First-principles data

Crystal, Symmetry, Functional, Absorptive part of the interband relative permittivity at 0.5 eV, Absorptive part of the interband relative permittivity at 0.75 eV, Absorptive part of the interband relative permittivity at 1 eV, Absorptive part of the interband relative permittivity at 1.25 eV, Absorptive part of the interband relative permittivity at 1.5 eV, Absorptive part of the interband relative permittivity at 2 eV
Ca3Ni2Zn2P4, P-3m1, r²SCAN, 2.3, 15, 4.3, 3.3, 6.8, 3.9